Calculated properties

crystal	symmetry	functional	result
CeTiO3Br	C2/m	DFT-HSE06	computed band gap Eg 2.6 eV
IrCo4	I4/m	DFT-PBEsol	enthalpy of formation 0.0 eV per atom
Ag2Zn(CO3)2	R-3	DFT-r2SCAN	rate of change of the band gap with pressure 27.1 meV/GPa; computed V(dE_g/dV) -2.56 eV; computed aV (lowest direct gap) -1.74 eV; modulus of hydrostatic compression 94.5 GPa
BaN₄SrTi₂	P4mm, no. 99	DFT-r2SCAN	electron polaron coupling constant α 1.07; binding energy of the electron polaron 63 meV; electron polaron mass 0.46 m₀; hole Fröhlich coupling constant 2.00; binding energy of the hole polaron 122 meV; m_pol (holes) 1.7 m₀